With PET-MAD-S 1.6 (machine-learned potential), we obtain for YPd2Sn in P63/mmc a frequency of the lowest Γ-point optical mode (negative values denote imaginary frequencies) of 61.17 cm-1. Calculations on In6P2AsSb3 in P3m1, No. 156 with PBEsol yield a frequency of the lowest Γ-point optical mode (negative values denote imaginary frequencies) of 23.60 cm-1. With PBEsol, we obtain for ordered MgS0.5Se0.5 in P-4m2, No. 115 (under biaxial strain of +1% in the (100) plane) a frequency of the lowest Γ-point optical mode (negative values denote imaginary frequencies) of 96.61 cm-1, an orientation-averaged phonon thermal conductivity at 300 K of 15.58 W/m·K, a lattice thermal conductivity κ⊥ (normal to c) at 300 K of 16.83 W/m·K, a c-axis phonon thermal conductivity κph at T = 300 K of 13.08 W/m·K and an average lattice thermal conductivity of the isotopically pure crystal at 300 K of 16.50 W/m·K. With PET-OMAD-S (machine-learned potential), we obtain for ordered In0.5Ga0.5As0.25P0.75 in P3m1, No. 156 (keeping the In2Al2AsP3 lattice) a frequency of the lowest Γ-point optical mode (negative values denote imaginary frequencies) of 38.75 cm-1. With HSE06, we obtain for BaSn2Ge2 in I4/mmm, No. 139 a frequency of the lowest Γ-point optical mode (negative values denote imaginary frequencies) of 59.19 cm-1. Calculations on NbCoPb in F-43m, No. 216 (keeping the NbIrPb lattice) with r²SCAN yield a frequency of the lowest Γ-point optical mode (negative values denote imaginary frequencies) of 137.2 cm-1. With PET-OMAD-S (machine-learned potential), we obtain for Hf6NiGe2 in P-62m, No. 189 a frequency of the lowest Γ-point optical mode (negative values denote imaginary frequencies) of 92.25 cm-1. With HISS, we obtain for YCo2NiB in P4/mmm (remark: doubtful: a missing or small moment may come from starting with too little spin, or none) a frequency of the lowest Γ-point optical mode (negative values denote imaginary frequencies) of 123.4 cm-1. Calculations on LaFeGa5 in P4/mmm with PBEsol (remark: not the ground state; doubtful) yield a frequency of the lowest Γ-point optical mode (negative values denote imaginary frequencies) of 57.01 cm-1. With optB88-vdW, we obtain for fluorite-type PtSn2 in Fm-3m (+1% biaxial strain in the (111) plane) a frequency of the lowest Γ-point optical mode (negative values denote imaginary frequencies) of 107.4 cm-1. Calculations on ordered Sr2SeBr0.5Cl1.5 in Cm, No. 8 with r²SCAN yield a frequency of the lowest Γ-point optical mode (negative values denote imaginary frequencies) of 60.94 cm-1, an average ε∞ of 3.382 and a n∞ (orientational average) of 1.839. Calculations on Ga3BP4 in P-4m2 (+0.75% biaxial strain in the (001) plane) with HSE06 yield a frequency of the lowest Γ-point optical mode (negative values denote imaginary frequencies) of 95.12 cm-1. With HSE06, we obtain for BaB2HfO6 in R-3, No. 148 (uniaxially strained by +2% along [11-20], zero transverse strain) a frequency of the lowest Γ-point optical mode (negative values denote imaginary frequencies) of 71.79 cm-1. With PET-MAD-S 1.6 (machine-learned potential), we obtain for Al4NPAs2 in P-42m, No. 111 (under biaxial strain of +2% in the (001) plane) a frequency of the lowest Γ-point optical mode (negative values denote imaginary frequencies) of 123.3 cm-1. Calculations on LiNiBr4 in I-4 with HSE06 (remark: not the ground state) yield a frequency of the lowest Γ-point optical mode (negative values denote imaginary frequencies) of 30.72 cm-1. Calculations on HgO in P3221 (+2.4% uniaxial strain along [0001]) with LDA yield a frequency of the lowest Γ-point optical mode (negative values denote imaginary frequencies) of 35.48 cm-1.